Compound; Space group; Theory; Result
AgAuIn2Se4; I-42m, no. 121; r2SCAN+rVV10; ρ 6.45 g/cc
Hg3VSe2F6; C2/m, no. 12; r2SCAN+U+rVV10; "computed minimum vertical gap between the valence and conduction bands 1.36 eV; computed band gap with SOC 1.36 eV"